[r2SCAN with HSE06 band edges] Sb2(SO4)3 (P21/c), interstitial O, in the growth that favours it most: defect formation energy at mid-gap = 0.67 eV
[r2SCAN with HSE06 band edges] chalcopyrite In0.5Ga0.5P, Ga antisite on the In site, in the growth that favours it most: defect formation energy at mid-gap = 0.11 eV